Compound, Symmetry, Theory, Remark, Result
TiGe2O6, C2, PBE, -, unit cell volume (18 atoms) 289.8 Å³; volume per atom 16.10 Å³
InYO2, R-3m, LDA, -, "unit cell volume (hexagonal axes, 12 atoms) 194.4 Å³"
Ca6IrGa2, P-62m, r2SCAN, -, unit cell volume 250.8 Å³; number of atoms in the cell 9; volume per atom 27.87 Å³
KHSO5·H2O, C2/c, r2SCAN+rVV10, -, unit cell volume (88 atoms) 1007 Å³
lutetium oxychloride (LuOCl), R-3m, optB86b-vdW, -, "unit cell volume (hexagonal axes, Z = 6) 329.2 Å³"
LuCu3BeS4, Pc, HSE06, -, unit cell volume 310.3 Å³; number of formula units Z 2
Cs2CaZn2S4, C2/m, vdW-DF-C09, -, unit cell volume (18 atoms) 450.0 Å³
Ce3As2N2, C2/m, r2SCAN, -, unit cell volume (Z = 2) 291.9 Å³
ScAgGe, P-62m, HSE06, -, unit cell volume 166.2 Å³; number of formula units Z 3; volume per atom 18.47 Å³
Mn2FeCoAl8, I4/mmm, r2SCAN, doubtful, unit cell volume 318.8 Å³; number of formula units Z 2; volume per atom 13.28 Å³
CdInGaSe2Te2, C2, MACE-MPA-0 (machine-learned potential), -, unit cell volume (Z = 2) 455.0 Å³
Rb3TlNa2Li2Te4, Fmm2, r2SCAN, -, unit cell volume (Z = 4) 1641 Å³; volume per atom 34.18 Å³
Cu3Au-type Pt3Pb, -, PBE, -, unit cell volume (Z = 1) 71.42 Å³
Ta2V3Ru, R-3m, r2SCAN+rVV10, -, unit cell volume (hexagonal axes) 268.0 Å³; number of formula units Z 3
mercury(I) fluoride (HgF), I4/mmm, vdW-DF3-opt2, -, unit cell volume 150.2 Å³; number of atoms in the cell 8; volume per atom 18.77 Å³
ScMoN3, Pmc21, r2SCAN-L, -, unit cell volume (10 atoms) 119.5 Å³
MgNiSi, P4/nmm, r2SCAN, -, unit cell volume (Z = 2) 89.22 Å³; volume per atom 14.87 Å³
Sr2CaPd2, Immm, r2SCAN, -, unit cell volume (10 atoms) 293.6 Å³
In2CuAu3Sn3, P3m1, r2SCAN+rVV10, -, unit cell volume (9 atoms) 202.5 Å³; volume per atom 22.50 Å³
SiSn, Pm, PBEsol, -, unit cell volume 221.8 Å³; number of formula units Z 4; volume per atom 27.73 Å³
ZnHgGeTe4, C2, PBEsol, -, unit cell volume (14 atoms) 425.7 Å³; volume per atom 30.40 Å³
Cs3NiO2(O2)2, P-1, r2SCAN+U, -, unit cell volume (20 atoms) 458.6 Å³
Si3GeN4O2, P1, r2SCAN, -, unit cell volume 123.0 Å³; number of formula units Z 1
SnHg2ZnTe4, P3m1, PET-OMat-S+D3(BJ) (machine-learned potential), -, unit cell volume 283.0 Å³; number of atoms in the cell 8